First-principles data

- zirconium rhodium telluride Zr₆RhTe₂ (#189): r2SCAN meta-GGA distance to the convex hull 0.0 meV per atom, cohesive energy (E_coh) 5.64 eV per atom, total density of states (TDOS) at E_F 0.60 per eV per atom, bare electronic specific heat coefficient γ 12.78 mJ/(mol K²), density 7.69 g/cm3, formation energy per atom including spin-orbit coupling -0.731 eV per atom
- Nb3V3Pt2 (R32): r2SCAN meta-GGA distance to the convex hull 29 meV per atom, cohesive energy (E_coh) 6.03 eV per atom, total density of states (TDOS) at E_F 0.89 per eV per atom, bare electronic specific heat coefficient γ 16.80 mJ/(mol K²), density 10.89 g/cm3, formation energy per atom including spin-orbit coupling -0.454 eV per atom
- Ta-Ni-Rh compound Ta₂Ni₃Rh₃ (#47): r2SCAN meta-GGA distance to the convex hull 5 meV per atom, cohesive energy (E_coh) 6.27 eV per atom, total density of states (TDOS) at E_F 0.51 per eV per atom, bare electronic specific heat coefficient γ 9.52 mJ/(mol K²), density 13.22 g/cm3, formation energy per atom including spin-orbit coupling -0.500 eV per atom
- Hf-Pd-Al compound HfPd₆Al₅ (#71): r2SCAN meta-GGA distance to the convex hull 63 meV per atom, cohesive energy (E_coh) 4.91 eV per atom, total density of states (TDOS) at E_F 0.36 per eV per atom, bare electronic specific heat coefficient γ 10.3 mJ/(mol K²), density 8.81 g/cm3, formation energy per atom including spin-orbit coupling -0.832 eV per atom